Calculated properties

At the PBE+D4 level, hexagonal close-packed zinc shows a unit-cell volume (2 atoms) of 29.26 Å³ and a volume per atom of 14.63 Å³. According to GGA-PBEsol, Pt5NiSi3 (space group Amm2) has a unit-cell volume (18 atoms) of 248.7 Å³. At the r2SCAN+rVV10 level, Ru₂BrCl₅ (space group Pmmn) shows a unit-cell volume of 367.2 Å³ and a number of formula units Z of 2. According to PET-OMat-S (machine-learned potential), CdZnTe₂ (space group I-42d) has a unit-cell volume of 524.1 Å³ and a number of formula units Z of 4. At the r2SCAN+D3 level, LiBaB₉O₁₅ (space group R-3c) shows a unit-cell volume (hexagonal axes, 156 atoms) of 1775 Å³. According to SCAN, Sc₃SnO (space group Pm-3m) has a unit-cell volume (5 atoms) of 86.98 Å³. At the Stillinger-Weber (force field) level, Hg₂Zn₂Se₂TeS (space group P3m1) shows a unit-cell volume (8 atoms) of 206.3 Å³. According to r2SCAN meta-GGA, Dy₃Y₂Pd₂Pb (space group I4cm) has a unit-cell volume of 829.4 Å³, a number of formula units Z of 4 and a volume per atom of 25.92 Å³. According to r2SCAN meta-GGA, CsKAgSb (space group Ama2) has a unit-cell volume (16 atoms) of 622.1 Å³. According to r2SCAN meta-GGA, W₂PtNi (space group Pmmm) has a unit-cell volume of 57.15 Å³, a number of formula units Z of 1 and a volume per atom of 14.29 Å³. At the r2SCAN+rVV10 level, Sn4As2Se (space group R-3m) shows a unit-cell volume (hexagonal axes) of 542.2 Å³ and a number of formula units Z of 3. At the GGA-PBEsol level, ZrRuRh2 (space group P4/mmm) shows a unit-cell volume of 59.78 Å³, a number of atoms in the cell of 4 and a volume per atom of 14.94 Å³. At the HSE06 hybrid DFT level, MgCd₂S₃ (space group Immm) shows a unit-cell volume (Z = 2) of 233.3 Å³. At the r2SCAN meta-GGA level, UFe₂P₂ (space group I4/mmm) shows a unit-cell volume (Z = 2) of 142.5 Å³. According to PET-OMat-S (machine-learned potential), HfAl₈ (space group I4/mmm) has a unit-cell volume of 307.4 Å³ and a number of atoms in the cell of 18. According to r2SCAN meta-GGA, PdBi3 (space group Im-3) has a unit-cell volume of 965.1 Å³, a number of atoms in the cell of 32 and a volume per atom of 30.16 Å³.